DFT results

hybrid DFT (HSE06) gives FrAg₄Br₅ in Immm a unit cell volume of 620.2 Å³ and a number of formula units Z of 2.
DFT (r2SCAN) gives ZrO2 in Pbcn a unit cell volume (12 atoms) of 149.4 Å³.
DFT-PBEsol gives Cd₃Se₂S in Cc a unit cell volume (Z = 4) of 646.2 Å³.
DFT-PBEsol predicts that YSc₃Pt₄Ag₄ in Cm has a unit cell volume of 434.0 Å³ and a number of formula units Z of 2.
hybrid DFT (HSE06) predicts that RbKH₂I₄ in I422 has a unit cell volume of 606.5 Å³ and a number of formula units Z of 2.
r2SCAN+rVV10 predicts that Bi₂IrO₇ in C2/c has a unit cell volume of 498.0 Å³, a number of atoms in the cell of 40 and a volume per atom of 12.45 Å³.
DFT-PBEsol predicts that RuSi2 in P4/mmm has a unit cell volume (Z = 1) of 42.49 Å³ and a volume per atom of 14.16 Å³.
DFT-PBEsol gives Al2Ge3 in Fmmm a unit cell volume of 347.2 Å³, a number of formula units Z of 4 and a volume per atom of 17.36 Å³.
DFT-PBEsol gives Ba₂PBr in R3̄m a unit cell volume (hexagonal axes, Z = 3) of 430.7 Å³.
DFT (r2SCAN) gives CuZr₃Te₆ in P31m a unit cell volume of 288.0 Å³ and a number of atoms in the cell of 10.
DFT-PBEsol predicts that CoPdNi₂ in Pmm2 has a unit cell volume (4 atoms) of 46.43 Å³ and a volume per atom of 11.61 Å³.
r2SCAN+U gives Li₃BiMnO₆ in C2 a unit cell volume of 236.5 Å³ and a number of atoms in the cell of 22.